DFT results

r²SCAN+rVV10 run on BaBi2 (P21/m, #11) finished: magnetic moment per formula unit = 0.00 μB
LAK run on MnP-type FeP (Pnma) finished: total spin moment per formula unit = 0.00 μB
r²SCAN+U run on Ni3CoO4 (I4/mmm, #139) finished: magnetic moment per formula unit = 0.00 μB
PBE+U run on CdCo2O3 (P21/m, #11) finished: magnetic moment = 0.00 μB per formula unit